Computed values

compound  space group  system  theory  remark  formation energy with Fermi level in mid gap [eV]
perovskite calcium hafnium sulfide  -  Cl substituting for S (ClS), Wyckoff 4c, x = 0.47, y = 0.25, z = 0.62, in the chemical potential limit that most favors the defect  r2SCAN with HSE06 band edges  -  -0.28
YZnAsO  P4/nmm  missing O atom (VO), in the growth environment that most promotes this defect  r2SCAN with HSE06 band edges  further charges may be stable  1.92
Zr5Ti7O24  Pc  Eu on Zr's site, site 2a at 0.78 0.25 0.72, in the growth that favours it most  r2SCAN with HSE06 band edges  further charges may be stable  0.22
BaSb₂Se₄  P2₁/c  N substituting for Se (NSe), Wyckoff position 4e (0.4, 0.08, 0.4), at the chemical potential limit most favorable to the defect  r2SCAN+rVV10 with HSE06 band edges  further charges may be stable  2.32